Calculated properties

At the PBEsol level, In2Li3 (space group R-3m, rhombohedral) (+1.5% shear, axes [1-100] and [0001]) shows a density of states within about 0.2 eV of the Fermi level of 0.209 states/eV per atom, a Drude plasma energy (mean over directions) of 5.492 eV, a resistivity times mean free path, ρλ (mean over directions) of 16.36 10⁻¹⁶ Ω m², an energy relative to the unstrained cell of 0.266 meV/atom and a shear stress of 0.301 GPa.
At the PBE level, a (001)-oriented MoHfSi surface (space group Pnma, orthorhombic) (t_film = 16.3 Å) shows a density of states within about 0.2 eV of the Fermi level of 0.512 states/eV per atom.
At the PBEsol level, TlCu2S2 (space group I4/mmm, tetragonal) shows a density of states within about 0.2 eV of the Fermi level of 0.536 states/eV per atom, a shear modulus (Hill average) of 21.37 GPa, a Young's modulus (Hill average) of 56.22 GPa, an elastic constant C11 of 97.77 GPa, an elastic constant C12 of 34.58 GPa and an elastic constant C13 of 32.79 GPa.
According to LDA, SrZn5 (space group P6/mmm) (on the lattice of LaZn5) has a density of states within about 0.2 eV of the Fermi level of 0.375 states/eV per atom.